{"compound": "CoRuSnTa", "space_group": "F-43m", "method": "DFT (r2SCAN)", "E above hull [meV per atom]": 22, "cohesive energy of the solid [eV/atom]": 5.83, "density [g cm⁻³]": 12.36, "ΔHf (incl. SOC) [eV/atom]": -0.266}
{"compound": "AgPt2", "space_group": "I4/mmm", "method": "DFT (PBEsol)", "bulk modulus K [GPa]": 217}
{"compound": "shandite-type Co3InS2Sn", "system": "at 600 K", "method": "DFT (r2SCAN)", "lattice contribution to the thermal conductivity parallel to a [W/mK]": 3.0, "b-direction phonon thermal conductivity kph [W/mK]": 3.0, "κ_lat (c axis) [W/mK]": 1.7}
{"compound": "ordered Ti0.5Zr0.5N", "space_group": "P-6m2", "method": "MS-PBEl", "DOS near EF (about ±0.2 eV) [states/eV per atom]": 0.284, "Fermi-surface average of vF [10⁵ m/s]": 4.210}
{"compound": "Br4CoCs2", "space_group": "Pnma", "method": "r2SCAN+rVV10", "calculated bandgap [eV]": 2.04}
{"compound": "AsGeRu2", "space_group": "Pmc21", "method": "DFT (r2SCAN)", "E_form [eV/atom]": -0.29}
{"compound": "CuTi2V", "space_group": "P4/mmm", "method": "DFT (r2SCAN)", "magnetic moment per atom [Bohr magnetons per atom]": 0.23}
{"compound": "AcCl18KNb6", "space_group": "R3", "method": "r2SCAN+rVV10", "E above hull [meV per atom]": 6, "cohesive energy of the solid [eV/atom]": 4.52, "density [g cm⁻³]": 3.72, "ΔHf (incl. SOC) [eV/atom]": -1.868}
{"compound": "In2Pd4Y3", "space_group": "C2/m", "method": "DFT (r2SCAN)", "plasma frequency [eV]": 3.64, "Fermi velocity vF (rms) [×10⁵ m/s]": 4.35, "resistivity–mean free path product (ρλ) [×10⁻¹⁶ Ω m²]": 17.8, "lowest plasma frequency ωp [eV]": 2.71, "ωp,max [eV]": 4.56, "product of bulk resistivity and mean free path (ρ0λ) along the optimal axis [×10⁻¹⁶ Ω m²]": 12.8}
{"compound": "Al3NdO8Pb2", "space_group": "Pn-3m", "method": "DFT (r2SCAN)", "CBM effective mass [m0]": 0.80}
{"compound": "K2O9Se2V", "space_group": "Cc", "method": "r2SCAN+U+rVV10", "bulk modulus K [GPa]": 33}
{"compound": "Ca2Ge7O16", "space_group": "P-4b2", "system": "electrons", "method": "r2SCAN + spin-orbit coupling", "thermopower at 300 K for a doping level of 1e+18 cm⁻³ [μV K⁻¹]": -371, "thermopower at 300 K for a doping level of 1e+19 cm⁻³ [μV K⁻¹]": -184, "thermopower at 300 K for a doping level of 1e+20 cm⁻³ [μV K⁻¹]": -55}
{"compound": "BaPtS2", "space_group": "Cmcm", "system": "holes", "method": "HSE06 + spin-orbit coupling", "thermopower at 600 K for a doping level of 1e+18 cm⁻³ [μV K⁻¹]": 695, "thermopower at 600 K for a doping level of 1e+19 cm⁻³ [μV K⁻¹]": 497, "thermopower at 600 K for a doping level of 1e+20 cm⁻³ [μV K⁻¹]": 299, "thermopower at 600 K for a doping level of 1e+21 cm⁻³ [μV K⁻¹]": 103}
{"compound": "FeIrLa2Pd2Sb4", "space_group": "P21/m", "system": "2 + 2 superlattice", "method": "optB88-vdW", "remark": "doubtful: it includes the strain energy of another functional's geometry", "E_form [eV/atom]": -0.60}
{"compound": "Bi2NiPt(10-10) surface", "space_group": "P-3m1", "system": "11.1 Å film", "method": "DFT (r2SCAN)", "DOS near EF (about ±0.2 eV) [states/eV per atom]": 0.545}
{"compound": "Zr2Nb3CrN6", "space_group": "P3m1", "system": "spins ferromagnetic", "method": "HSE03", "calculated bandgap [eV]": 0.00}
{"compound": "Al2In3Ga3N8", "space_group": "P3m1", "method": "hybrid DFT (HSE06)", "minimum optical phonon frequency ω_min at the Γ point (imaginary modes negative) [cm⁻¹]": 49.20}
{"compound": "ordered Ba2Zn0.5Cd0.5", "space_group": "Cmmm", "system": "-4.5% biaxial strain in the (001) plane, other dimensions held", "method": "DFT (PBEsol)", "minimum optical phonon frequency ω_min at the Γ point (imaginary modes negative) [cm⁻¹]": 32.22}
{"compound": "KSc5Se8", "space_group": "C2/m", "method": "DFT (r2SCAN)", "high-frequency dielectric constant ε∞ (r2SCAN)": 7.12}
{"compound": "Co4GeMn3", "space_group": "I4/mmm", "method": "DFT (r2SCAN)", "E_form [eV/atom]": -0.19}
{"compound": "strontium stannate", "space_group": "Cmcm", "method": "r2SCAN+D3(BJ)-ATM", "mean clamped-ion dielectric constant": 3.938, "polarization-averaged long-wavelength refractive index": 1.984}
{"compound": "Ir3Pt", "space_group": "Cmmm", "method": "DFT (r2SCAN)", "density [g cm⁻³]": 22.15, "mean nearest-neighbour (NN) spacing [Å]": 2.728, "cell parameter a [Å]": 5.456, "cell length b [Å]": 7.723, "cell parameter along the c axis [Å]": 2.746, "Ir-site bond length averaged over the 12 nearest neighbours [Å]": 2.735}
{"compound": "O10UV3", "space_group": "P-1", "method": "r2SCAN+U and PBEsol+U", "high-frequency dielectric constant": 7.33, "ionic permittivity": 45.8, "RI": 2.71, "birefringence": 0.370, "normal-incidence reflectance below the band gap": 0.212, "electronic dipole polarizability [Å³ per formula unit]": 27.6}
{"compound": "ordered ZnS0.25Se0.25Te0.5", "space_group": "R3m", "method": "DFT (r2SCAN)", "remark": "without LO-TO splitting", "highest optical phonon frequency at Γ [cm⁻¹]": 306}
{"compound": "CuHfMnSe4", "space_group": "Imma", "method": "hybrid DFT (HSE06)", "calculated band gap in one spin channel [eV]": 0.77}
{"compound": "ordered Ba0.5Sr0.5S", "space_group": "P4/nmm", "method": "r2SCAN+rVV10", "band gap pressure coefficient [meV/GPa]": -38.2, "calculated band-gap deformation potential dE_g/d ln V [eV]": 1.90, "calculated direct band gap deformation potential ∂Eg,dir/∂ln V [eV]": 1.90, "bulk modulus −V(∂P/∂V) [GPa]": 49.6}
{"compound": "C6H2Cl4", "space_group": "P21/c", "method": "r2SCAN+rVV10 shifted to the HSE06 gap", "refractive index n (λ → ∞)": 1.86, "high-frequency dielectric constant": 3.45, "real refractive index (589 nm)": 1.91, "Δn (long-wavelength limit)": 0.417, "birefringence Δn at 589 nm": 0.468, "V-number": 22}
{"compound": "SrBiSbO6", "space_group": "P-31m", "system": "random alloy", "method": "hybrid DFT (HSE06)", "calculated band gap in the presence of spin-orbit coupling [eV]": 3.29, "calculated smallest direct gap [eV]": 3.45, "calculated bowing constant of the band gap [eV]": 2.11}
{"compound": "B4Bi2O10Sr(0 0 1) surface", "space_group": "P-1", "system": "O termination above O and BiO, from the bulk band edges", "method": "hybrid DFT (HSE06)", "E_vac − E_CBM [eV]": 1.57}
{"compound": "B3BiC3LuPtSc", "space_group": "R3", "method": "hybrid DFT (HSE06)", "calculated smallest direct gap [eV]": 0.50}
{"compound": "Cd0.114Hg0.886Te", "space_group": "F-43m", "system": "random alloy", "method": "r2SCAN+rVV10", "average volume per atom [Å3/atom]": 34.7}
{"compound": "TaNbMo6", "space_group": "P4/mmm", "system": "W substituting for Nb, 1 in 4", "method": "mBEEF", "remark": "doubtful: it includes the strain energy of another functional's geometry", "substitution energy [eV]": 0.21}